DFT results

At the DFT (PBE) level, orthorhombic ZnMn2O4 [Imma] shows a unit-cell volume of 301.8 Å³ and a number of formula units Z of 4.
At the HSE06 hybrid DFT level, monoclinic La2GaN3 [C2/c] shows a unit cell volume (48 atoms) of 742.1 Å³ and a volume per atom of 15.46 Å³.
At the DFT (PBEsol) level, cubic ordered ZnTe0.25S0.75 [P-43m] shows a unit cell volume of 170.1 Å³ and a number of atoms in the cell of 8.
According to r2SCAN+rVV10, rhombohedral Tl6PaCl12 [R-3] has a unit-cell volume (hexagonal axes, 57 atoms) of 1838 Å³ and a volume per atom of 32.25 Å³.
At the r2SCAN+rVV10 level, triclinic PtBrCl [P-1] shows a conventional cell volume of 143.9 Å³ and a number of atoms in the cell of 6.
According to r2SCAN+rVV10, orthorhombic La3Sb2Te [Immm] has a volume of the unit cell of 413.3 Å³ and a number of formula units Z of 2.
At the r2SCAN meta-GGA level, orthorhombic CsSc4FeOsTe2 [Cmmm] shows a cell volume (36 atoms) of 1008 Å³.
According to r2SCAN+rVV10, orthorhombic V4Pd [Fmmm] has a unit cell volume of 269.2 Å³ and a number of atoms in the cell of 20.
According to DFT (PBE), Ta3Co2NiSi3 [P3m1] has a unit cell volume (9 atoms) of 136.8 Å³.
At the DFT (PBEsol) level, cubic YHfNi4 [F-43m] shows a volume of the conventional unit cell of 336.2 Å³ and a number of atoms in the cell of 24.
According to r2SCAN-L, CrF2 [P21/c] has a volume of the unit cell of 79.80 Å³, a number of formula units Z of 2 and a volume per atom of 13.30 Å³.
At the r2SCAN+rVV10 level, rhombohedral Cs3AgS2 [R-3c] shows a unit cell volume (hexagonal axes) of 1424 Å³ and a number of atoms in the cell of 36.
At the PET-OMat-S (machine-learned potential) level, orthorhombic NiCu3 [Pmm2] shows a cell volume V of 45.97 Å³ and a number of formula units Z of 1.
At the DFT (PBEsol) level, orthorhombic LiAuSe [Cmcm] (remark: doubtful: it relaxed to a cell whose proportions differ from the given one's by over 8%) shows a unit cell volume (Z = 4) of 294.1 Å³ and a volume per atom of 24.51 Å³.
At the r2SCAN meta-GGA level, Al2PbAs2S [P63mc] shows a cell volume (Z = 2) of 291.8 Å³ and a volume per atom of 24.32 Å³.
According to HSE06 hybrid DFT, cubic MgHfIrIn [F-43m] has a cell volume (16 atoms) of 282.1 Å³.
According to r2SCAN-L, 1T-ZrSe2 has a cell volume V of 80.10 Å³ and a number of atoms in the cell of 3.
At the PET-OMat-S (machine-learned potential) level, monoclinic Mg4CuAu2Ge [C2/m] shows a unit cell volume (32 atoms) of 567.0 Å³ and a volume per atom of 17.72 Å³.
According to HSE06 hybrid DFT, orthorhombic AgPt2Cu [Pmmm] has a cell volume V (4 atoms) of 60.05 Å³ and a volume per atom of 15.01 Å³.
At the r2SCAN meta-GGA level, triclinic Li7CuSi4O12 [P1] shows a unit cell volume of 239.5 Å³, a number of atoms in the cell of 24 and a volume per atom of 9.980 Å³.
According to r2SCAN+rVV10, rhombohedral RbAuI2 [R-3m] has a unit-cell volume (hexagonal axes, 12 atoms) of 699.2 Å³.
According to r2SCAN meta-GGA, cubic Mn9Co7 [Pm-3m] has a conventional cell volume (Z = 1) of 189.3 Å³.
At the DFT (PBEsol) level, rhombohedral NaLiGe2Cl6 [R3] (remark: doubtful) shows a cell volume (hexagonal axes) of 758.1 Å³ and a number of formula units Z of 3.
At the r2SCAN+rVV10 level, elpasolite Cs2NaEuCl6 shows a unit cell volume (40 atoms) of 1233 Å³.
At the DFT (PBEsol) level, triclinic NiAl6 [P-1] shows a conventional cell volume (7 atoms) of 107.1 Å³.
According to r2SCAN meta-GGA, cubic ScHf7Os8 [Pm-3m] has a cell volume V (Z = 1) of 271.8 Å³.
At the r2SCAN meta-GGA level, MnGa2S4 [I-42m] shows a unit-cell volume of 302.8 Å³, a number of atoms in the cell of 14 and a volume per atom of 21.63 Å³.
At the r2SCAN meta-GGA level, Ba2SmTaO6 [C2/m] shows a volume of the unit cell (20 atoms) of 311.6 Å³ and a volume per atom of 15.58 Å³.
According to DFT (PBEsol), orthorhombic BaAg2GeSi [Fmm2] has a volume of the unit cell (Z = 4) of 429.5 Å³.
According to N12, orthorhombic PtAu [Pmma] has a volume of the unit cell of 65.00 Å³ and a number of atoms in the cell of 4.
At the DFT (PBEsol) level, rhombohedral ordered In0.4Sc0.6N [R3m] shows a unit cell volume (hexagonal axes, 30 atoms) of 440.0 Å³ and a volume per atom of 14.67 Å³.
According to DFT (PBE), cubic Au2Pb [Fd-3m] has a conventional cell volume of 534.7 Å³, a number of atoms in the cell of 24 and a volume per atom of 22.28 Å³.